DFT results

Q: What does GGA-PBE give for InGaAlN₃ (P3m1)?
A: The unit cell volume is 76.58 Å³ and the number of atoms in the cell is 6.

Task: estimate the SevenNet-l3i5 (machine-learned potential) result for Ge3Sb4 (P31c).
Answer: unit cell volume (Z = 4) 891.8 Å³

Task: estimate the SevenNet-0 (machine-learned potential) result for Ti₂Pd₂GeSi (Pmn2₁).
Answer: conventional cell volume 184.9 Å³ and number of formula units Z 2

Q: What does r²SCAN+rVV10 give for Ag₂HgGeSe₃S (P1)?
A: The unit-cell volume is 197.0 Å³, the number of formula units Z is 1 and the volume per atom is 24.63 Å³.

Task: estimate the revPBE+D3 result for L12 YPd3 (Pm-3m).
Answer: unit cell volume 66.16 Å³ and number of formula units Z 1

Task: estimate the HISS result for NaMgCuF₆ (P312).
Answer: unit cell volume (9 atoms) 111.8 Å³ and volume per atom 12.42 Å³

Task: estimate the r²SCAN+U result for CuFeRh2O5 (P-6m2).
Answer: volume of the conventional unit cell (9 atoms) 101.8 Å³

Q: What does r²SCAN+rVV10 give for Re₃B₂ (P3̄m1)?
A: The cell volume V (Z = 1) is 56.55 Å³ and the volume per atom is 11.31 Å³.

Q: What does r²SCAN+rVV10 give for NiTi₂Te₅ (Pm)?
A: The unit cell volume is 1637 Å³ and the number of atoms in the cell is 64.

Q: What does r²SCAN give for B₅N₃Sb₂ (Imm2)?
A: The unit-cell volume (Z = 2) is 222.5 Å³ and the volume per atom is 11.13 Å³.

Task: estimate the MACE-MPA-0+D3(BJ) (machine-learned potential) result for KScZr₂O₆ (Amm2).
Answer: volume of the unit cell (20 atoms) 289.4 Å³ and volume per atom 14.47 Å³

Task: estimate the PET-OMat-S (machine-learned potential) result for TiTa₈AlC₆ (P6̄m2).
Answer: unit cell volume (16 atoms) 209.2 Å³

Task: estimate the GGA-PBEsol result for Mo₄Ir₃Pt (Fmm2).
Answer: unit cell volume (Z = 4) 466.9 Å³ and volume per atom 14.59 Å³

Q: What does GGA-PBE give for IrNiCu₂ (Cm)?
A: The unit cell volume is 100.7 Å³ and the number of formula units Z is 2.

Task: estimate the r²SCAN result for ZrTiV₃Fe (R3m).
Answer: conventional cell volume (hexagonal axes) 268.0 Å³ and number of formula units Z 3

Task: estimate the MEAM (force field) result for manganese (R3̄m).
Answer: cell volume (hexagonal axes, 9 atoms) 112.4 Å³

Q: What does GGA-PBEsol give for WCdInF₆ (P312) (remark: doubtful: two programs disagree under PBEsol)?
A: The unit cell volume (9 atoms) is 187.0 Å³.

Q: What does r²SCAN give for Sc6Hf3Ge2C6 (C2/m)?
A: The cell volume V is 543.0 Å³ and the number of atoms in the cell is 34.

Task: estimate the r²SCAN result for Ga2Al2N3Sb (Cm).
Answer: cell volume 244.0 Å³ and number of formula units Z 2

Q: What does r²SCAN give for TiGaSb (P4/nmm)?
A: The volume of the unit cell is 115.4 Å³, the number of formula units Z is 2 and the volume per atom is 19.24 Å³.

Q: What does HSEsol give for B2 TiCo (Pm3̄m)?
A: The conventional cell volume is 26.54 Å³, the number of formula units Z is 1 and the volume per atom is 13.27 Å³.

Task: estimate the r²SCAN result for CrPd₁₂Ga₃ (P4/mmm).
Answer: unit cell volume (Z = 1) 234.7 Å³

Task: estimate the MACE-MPA-0 (machine-learned potential) result for Ti₁₂ZnSn₃ (Im3̄m).
Answer: unit cell volume 561.2 Å³ and number of atoms in the cell 32

Task: estimate the PET-OMat-S (machine-learned potential) result for BaYPd₂P₂ (P3̄m1).
Answer: unit cell volume 131.0 Å³ and number of atoms in the cell 6